DFT results

formula, space group, method, result
strontium copper oxide SrCu₂O₄, Ibam, r2SCAN, volume of the unit cell 386.4 Å³; number of formula units Z 4
barium arsenide Ba₅As₂, C2/c, PET-OMat-S (machine-learned potential), unit-cell volume (28 atoms) 1238 Å³
Ba2ZrSe4, I4/mmm, r²SCAN+rVV10, volume of the unit cell 437.4 Å³; number of formula units Z 2
yttrium scandium indium nitride Y₃Sc₂In₂N₇, I4/mmm, PET-OMat-S (machine-learned potential), unit-cell volume 376.3 Å³; number of formula units Z 2